triclinic CeHf3O8 [P1], hole-type charge carriers; r2SCAN with spin–orbit coupling; Seebeck coefficient at 900 K (doping 1e+18 per cm³): 827 μV/K; Seebeck coefficient at 900 K (doping 1e+19 per cm³): 629 μV/K; Seebeck coefficient at 900 K (doping 1e+20 per cm³): 431 μV/K; Seebeck coefficient at 900 K (doping 1e+21 per cm³): 240 μV/K
Sr2LuInTe4 [Imma], C2/m order with 62% unlike pairs; PET-OMat-S (machine-learned potential); energy of formation: -1.27 eV per atom
cubic ZrTiMoPd [F-43m]; EAM (force field); shear modulus (Hill average): 38.31 GPa; Young's modulus (Hill average): 106.5 GPa; elastic constant C11: 177.9 GPa; elastic constant C12: 152.5 GPa; elastic constant C44: 76.89 GPa; Poisson's ratio (Hill average): 0.390
trigonal BaFeSO6 [P312]; DFT-HSE06; largest spin moment on one atom: 1.919 μB
orthorhombic ErBiGeO5 [Pbca]; DFT-r2SCAN; distance to the next valence band: 0.00 eV
Im-3m V(100) on Fm-3m CaS(100); r2SCAN+rVV10; shortest distance across: 2.51 Å; interface dipole: 1.62 eV
orthorhombic Sc2PdGa2 [Amm2]; AM05; density of states within about 0.2 eV of the Fermi level: 0.685 states/eV per atom
MgSb [Pbca]; r2SCAN+rVV10 shifted to the HSE06 gap; calculated onset above band gap: 0.29 eV; onset of direct absorption at 10 per μm: 2.05 eV; direct absorption at 589 nm: 13 per μm; efficiency of an ideal solar cell 0.5 μm thick by direct absorption: 23.1 %
trigonal Sr4FeRh2O9 [P321]; r2SCAN+U; electron density of states mass: 6.2 m_e; effective density of conduction states at 300 K: 3.9e+20 per cm³; distance to the next conduction band of its spin: 0.01 eV; distance to the conduction bottom of the other spin: 0.02 eV; hole mass: 9.6 m_e; hole density of states mass: 9.8 m_e
orthorhombic Rb2BaCdSb2 [Pmc21]; r2SCAN+rVV10; electrons per atom (filled shells, Rb 4p): 6.0; band centre from the valence band top (filled shells, Rb 4p): -12.36 eV; electrons per atom (filled shells, Ba 5p): 6.0; band centre from the valence band top (filled shells, Ba 5p): -13.34 eV; electrons per atom (filled shells, Cd 4d): 10; band centre from the valence band top (filled shells, Cd 4d): -8.66 eV
MgAgAs-type YbPdSb; DFT-r2SCAN; log moment slope with log volume: -0.81; hydrostatic bulk modulus: 83.9 GPa
tetragonal ScNi2Pd [P4/mmm]; DFT-r2SCAN; mean Bader basin volume (Sc): 9.5 Å³; mean Bader basin volume (Ni): 13.5 Å³; mean Bader basin volume (Pd): 17.6 Å³
amorphous La30.4Sc9.6O60; r2SCAN+rVV10 (remark: a learned potential made the glass); Cahill-Pohl minimum thermal conductivity at 300 K: 0.76 W/(m K); Cahill-Pohl minimum thermal conductivity at high temperature: 0.82 W/(m K); longitudinal speed of sound: 4.67 km/s; transverse speed of sound: 2.34 km/s
monoclinic hafnium oxide [P21/c], interstitial lithium (Li_i); DFT-HSE06 (remark: some electrons of Li_i(-1) may be the host's own); metastable transition level above valence band (0/-1): 5.41 eV; metastable transition level below conduction band (0/-1): 0.28 eV
eta-Nb3Ni2Si; DFT-r2SCAN; interband ε2 (0.5 eV): 113; interband ε2 (0.75 eV): 91; interband ε2 (1 eV): 61; interband ε2 (1.25 eV): 38; interband ε2 (1.5 eV): 28; interband ε2 (2 eV): 23
cubic HfTaFe4(100) [F-43m], outermost layer 2 Fe, subsurface Ta; DFT-r2SCAN; work function: 4.06 eV